First-principles data

Formula, Symmetry, System, Functional, Result
Ta3Mo2, I4/mmm, -, r2SCAN+SOC, electronic DOS in a window of about ±0.2 eV centered on the Fermi energy 0.851 states/eV per atom
PtAl4, R-3m, -, PBEsol+SOC, electronic DOS in a window of about ±0.2 eV centered on the Fermi energy 0.394 states/eV per atom
ordered NbW0.5Mo0.5, P4/mmm, -, LDA, electronic DOS in a window of about ±0.2 eV centered on the Fermi energy 0.573 states/eV per atom; Fermi velocity averaged over the Fermi surface 7.684 10⁵ m/s
Sc4RhAu2Ga, R-3m, -, LDA, electronic DOS in a window of about ±0.2 eV centered on the Fermi energy 0.672 states/eV per atom
LaTi2Si4, I4/mmm, -, HISS, electronic DOS in a window of about ±0.2 eV centered on the Fermi energy 0.294 states/eV per atom
CaCd3, Pm-3m, at the lattice parameters of CaIn3, LDA, electronic DOS in a window of about ±0.2 eV centered on the Fermi energy 0.553 states/eV per atom; Fermi velocity averaged over the Fermi surface 7.997 10⁵ m/s
BaAuZnIn, R3m, -, r2SCAN+SOC, electronic DOS in a window of about ±0.2 eV centered on the Fermi energy 0.739 states/eV per atom; Fermi velocity averaged over the Fermi surface 3.730 10⁵ m/s
Nb2GaC MAX phase, P6_3/mmc, -, LDA, electronic DOS in a window of about ±0.2 eV centered on the Fermi energy 0.416 states/eV per atom